Calculated properties

* LaAgV2O6 in P4/mmm: PBE unit-cell volume (10 atoms) 114.2 Å³
* SrCu2GeP in I4mm: MACE-MPA-0 (machine-learned potential) unit cell volume 178.2 Å³, number of atoms in the cell 10
* AgAs2P in I-42d: r2SCAN+rVV10 conventional cell volume (16 atoms) 357.4 Å³, volume per atom 22.34 Å³
* Ti2Mo in C2/m: r2SCAN volume of the unit cell 196.0 Å³, number of atoms in the cell 12
* ordered KCuSe0.25S0.75 in Imm2: HSE06 unit cell volume (24 atoms) 544.3 Å³
* Al2S2IBr in Cm: r2SCAN+D3(BJ) volume of the conventional unit cell 341.3 Å³, number of formula units Z 2, volume per atom 28.44 Å³
* InPGe in P63/mmc: PET-OMat-S (machine-learned potential) (remark: doubtful: it relaxed to a cell whose proportions differ from the given one's by over 8%) conventional cell volume 138.3 Å³, number of formula units Z 2
* CuIn2Ge2N5 in Cmc21: r2SCAN unit-cell volume 539.2 Å³, number of atoms in the cell 40